According to DFT-r2SCAN, monoclinic Sr$_2$Cu$_2$HfS$_5$ [C2/m] (T = 300 K) has a frequency at which the normalised accumulated lattice thermal conductivity reaches 50% of 46 cm-1 and a frequency at which the normalised accumulated lattice thermal conductivity reaches 90% of 112 cm-1. At the r²SCAN+U level, trigonal AgNiAlF$_6$ [P-31c] (T = 300 K) shows a frequency at which the normalised accumulated lattice thermal conductivity reaches 50% of 59 cm-1 and a frequency at which the normalised accumulated lattice thermal conductivity reaches 90% of 249 cm-1. According to DFT-r2SCAN, half-Heusler GdNiBi (T = 600 K) has a frequency at which the normalised accumulated lattice thermal conductivity reaches 50% of 66 cm-1 and a frequency at which the normalised accumulated lattice thermal conductivity reaches 90% of 115 cm-1. At the DFT-r2SCAN level, tetragonal Ba$_2$Nb$_5$O$_9$ [P4/mmm] (T = 300 K) shows a frequency at which the normalised accumulated lattice thermal conductivity reaches 50% of 90 cm-1 and a frequency at which the normalised accumulated lattice thermal conductivity reaches 90% of 328 cm-1. At the r²SCAN+U level, orthorhombic Rb$_2$CoO$_3$ [Cmce] (T = 300 K) shows a frequency at which the normalised accumulated lattice thermal conductivity reaches 50% of 34 cm-1 and a frequency at which the normalised accumulated lattice thermal conductivity reaches 90% of 158 cm-1. According to DFT-r2SCAN, rhombohedral Ba$_3$Rh$_2$O$_9$ [R-3c] (T = 300 K) has a frequency at which the normalised accumulated lattice thermal conductivity reaches 50% of 46 cm-1 and a frequency at which the normalised accumulated lattice thermal conductivity reaches 90% of 158 cm-1. At the DFT-r2SCAN level, monoclinic Ba$_4$O$_3$F$_2$ [C2/m] (T = 300 K) shows a frequency at which the normalised accumulated lattice thermal conductivity reaches 50% of 40 cm-1 and a frequency at which the normalised accumulated lattice thermal conductivity reaches 90% of 129 cm-1. According to DFT-r2SCAN, tetragonal ZnGa$_2$S$_4$ [P-42m] (T = 300 K) has a frequency at which the normalised accumulated lattice thermal conductivity reaches 50% of 56 cm-1 and a frequency at which the normalised accumulated lattice thermal conductivity reaches 90% of 107 cm-1. According to r²SCAN+rVV10, artroeite (PbAl(OH)$_2$F$_3$) (T = 300 K) has a frequency at which the normalised accumulated lattice thermal conductivity reaches 50% of 35 cm-1 and a frequency at which the normalised accumulated lattice thermal conductivity reaches 90% of 190 cm-1. At the DFT-r2SCAN level, orthorhombic ZnScAlO$_4$ [Imma] (T = 300 K) shows a frequency at which the normalised accumulated lattice thermal conductivity reaches 50% of 79 cm-1 and a frequency at which the normalised accumulated lattice thermal conductivity reaches 90% of 234 cm-1. At the DFT-r2SCAN level, zinc-blende GaAs [F-43m] (at 600 K) shows a frequency at which the normalised accumulated lattice thermal conductivity reaches 50% of 62 cm-1 and a frequency at which the normalised accumulated lattice thermal conductivity reaches 90% of 136 cm-1. According to r²SCAN+rVV10, rhombohedral GeP$_2$S$_6$ [R3] (T = 600 K) has a frequency at which the normalised accumulated lattice thermal conductivity reaches 50% of 53 cm-1 and a frequency at which the normalised accumulated lattice thermal conductivity reaches 90% of 88 cm-1. At the r²SCAN+U level, trigonal CoPtRuO$_6$ [P-31c] (T = 600 K) shows a frequency at which the normalised accumulated lattice thermal conductivity reaches 50% of 76 cm-1 and a frequency at which the normalised accumulated lattice thermal conductivity reaches 90% of 187 cm-1. At the DFT-r2SCAN level, hexagonal Eu$_2$O$_3$ (T = 600 K) shows a frequency at which the normalised accumulated lattice thermal conductivity reaches 50% of 64 cm-1 and a frequency at which the normalised accumulated lattice thermal conductivity reaches 90% of 267 cm-1. According to DFT-r2SCAN, monoclinic Sr$_3$Ga$_2$P$_4$ [C2/c] (T = 300 K) has a frequency at which the normalised accumulated lattice thermal conductivity reaches 50% of 42 cm-1 and a frequency at which the normalised accumulated lattice thermal conductivity reaches 90% of 112 cm-1. According to DFT-r2SCAN, trigonal CaTiTeO$_6$ [P312] (T = 600 K) has a frequency at which the normalised accumulated lattice thermal conductivity reaches 50% of 78 cm-1 and a frequency at which the normalised accumulated lattice thermal conductivity reaches 90% of 214 cm-1. At the DFT-r2SCAN level, triclinic BaBi$_6$O$_4$(PO$_4$)$_4$ [P-1] (T = 300 K) shows a frequency at which the normalised accumulated lattice thermal conductivity reaches 50% of 40 cm-1 and a frequency at which the normalised accumulated lattice thermal conductivity reaches 90% of 305 cm-1. At the r²SCAN+rVV10 level, trigonal Ba$_2$SrTe$_3$ [P-3m1] (T = 600 K) shows a frequency at which the normalised accumulated lattice thermal conductivity reaches 50% of 50 cm-1 and a frequency at which the normalised accumulated lattice thermal conductivity reaches 90% of 86 cm-1. At the r²SCAN+U level, monoclinic Ba$_2$FeScO$_5$ [P2$_1$/m] (T = 300 K) shows a frequency at which the normalised accumulated lattice thermal conductivity reaches 50% of 53 cm-1 and a frequency at which the normalised accumulated lattice thermal conductivity reaches 90% of 279 cm-1. According to DFT-r2SCAN, hexagonal Tb$_3$CuSnS$_7$ [P6$_3$] (T = 300 K) has a frequency at which the normalised accumulated lattice thermal conductivity reaches 50% of 33 cm-1 and a frequency at which the normalised accumulated lattice thermal conductivity reaches 90% of 84 cm-1. At the DFT-r2SCAN level, SrTaO2N [Cc] (at 600 K) shows a frequency at which the normalised accumulated lattice thermal conductivity reaches 50% of 126 cm-1 and a frequency at which the normalised accumulated lattice thermal conductivity reaches 90% of 591 cm-1. According to DFT-r2SCAN, monoclinic CdSiAsP [Cc] (T = 600 K) has a frequency at which the normalised accumulated lattice thermal conductivity reaches 50% of 32 cm-1 and a frequency at which the normalised accumulated lattice thermal conductivity reaches 90% of 79 cm-1. According to DFT-r2SCAN, monoclinic Ag$_2$TeO$_5$ [Cc] (T = 300 K) has a frequency at which the normalised accumulated lattice thermal conductivity reaches 50% of 51 cm-1 and a frequency at which the normalised accumulated lattice thermal conductivity reaches 90% of 231 cm-1. According to DFT-r2SCAN, trigonal MgTa$_2$O$_6$ [P321] (T = 300 K) has a frequency at which the normalised accumulated lattice thermal conductivity reaches 50% of 55 cm-1 and a frequency at which the normalised accumulated lattice thermal conductivity reaches 90% of 145 cm-1. According to r²SCAN+U, tetragonal MnO$_2$ [P4$_2$/m] (T = 600 K) has a frequency at which the normalised accumulated lattice thermal conductivity reaches 50% of 102 cm-1 and a frequency at which the normalised accumulated lattice thermal conductivity reaches 90% of 287 cm-1. According to DFT-r2SCAN, NiZr2S4 [Cm] (at 300 K) has a frequency at which the normalised accumulated lattice thermal conductivity reaches 50% of 52 cm-1 and a frequency at which the normalised accumulated lattice thermal conductivity reaches 90% of 108 cm-1. According to DFT-r2SCAN, orthorhombic NaTmGeO$_4$ [Pnma] (T = 300 K) has a frequency at which the normalised accumulated lattice thermal conductivity reaches 50% of 54 cm-1 and a frequency at which the normalised accumulated lattice thermal conductivity reaches 90% of 127 cm-1. At the r²SCAN+rVV10 level, monoclinic Sr$_6$TeSe$_2$S$_3$ [C2/m] (T = 600 K) shows a frequency at which the normalised accumulated lattice thermal conductivity reaches 50% of 47 cm-1 and a frequency at which the normalised accumulated lattice thermal conductivity reaches 90% of 99 cm-1.